AgNaMnTe<sub>2</sub> (silver sodium manganese telluride) (F222) / SevenNet-l3i5 (machine-learned potential) / unit cell volume: 567.4 Å³ / number of atoms in the cell: 20
AgCuAl2 (P63mc) / DFT-LDA / volume of the conventional unit cell (8 atoms): 117.8 Å³
zinc-blende GaSb (F-43m) / r²SCAN+rVV10 / volume of the conventional unit cell: 227.8 Å³ / number of atoms in the cell: 8 / volume per atom: 28.47 Å³
CdZn<sub>4</sub>S<sub>3</sub>Te<sub>2</sub> (Imm2) / r²SCAN / volume of the unit cell: 481.2 Å³ / number of formula units Z: 2
V<sub>2</sub>OS<sub>3</sub> (C2/m) / r²SCAN+rVV10 / volume of the conventional unit cell: 1157 Å³ / number of formula units Z: 12 / volume per atom: 16.07 Å³
Ca<sub>2</sub>GeO<sub>4</sub> (Pbam) / rigid-ion Morse (force field) / unit cell volume (14 atoms): 167.8 Å³
CsCl-type NiSi / PET-OMat-S (machine-learned potential) / conventional cell volume: 22.49 Å³ / number of atoms in the cell: 2 / volume per atom: 11.25 Å³
MnVBi<sub>2</sub>Br<sub>2</sub> (manganese vanadium bismuth bromide) (Pm) / GGA-PBEsol (remark: not the ground state) / volume of the unit cell (6 atoms): 150.9 Å³ / volume per atom: 25.15 Å³
TiVO4 (P-421m) / GGA-PBEsol / unit cell volume (12 atoms): 119.8 Å³ / volume per atom: 9.980 Å³
Y<sub>3</sub>CNS (P3m1) / HSE / volume of the unit cell: 104.6 Å³ / number of atoms in the cell: 6 / volume per atom: 17.44 Å³
RbMnBr<sub>4</sub> (rubidium manganese bromide) (C2/c) / r²SCAN+U+rVV10 / unit cell volume (Z = 4): 714.5 Å³ / volume per atom: 29.77 Å³
HfNb<sub>2</sub>Te<sub>6</sub> (hafnium niobium telluride) (P-31m) / r²SCAN+D3(BJ) / cell volume V (9 atoms): 250.6 Å³
Ga<sub>2</sub>Al<sub>8</sub>As<sub>5</sub>P<sub>5</sub> (C2) / HSE / unit cell volume: 867.2 Å³ / number of atoms in the cell: 40 / volume per atom: 21.68 Å³
PbZn<sub>4</sub>Sn<sub>3</sub>O<sub>12</sub> (lead zinc tin oxide) (P1) / r²SCAN+rVV10 / conventional cell volume (Z = 1): 227.8 Å³ / volume per atom: 11.39 Å³
intermetallic Sr<sub>2</sub>AlPbBi<sub>4</sub> (Pmma) / GGA-PBEsol / cell volume V (Z = 2): 472.6 Å³
intermetallic Pt<sub>3</sub>Au<sub>6</sub>Zn<sub>2</sub>Hg (Cmm2) / BEEF-vdW / unit cell volume: 422.7 Å³ / number of atoms in the cell: 24